crystal	space group	method	ε$_1$ at 633 nm	dielectric loss factor ε″ at 633 nm wavelength
cubic Ba$_2$TaNbO$_6$	Fm-3m	r²SCAN	-0.68	0.83
monoclinic BaVN$_3$	P2$_1$/m	r²SCAN	5.3	9.3
Pd3AgS	Pma2	r²SCAN	0.43	13
L12 Fe$_3$Al	Pm-3m	r²SCAN	-15	27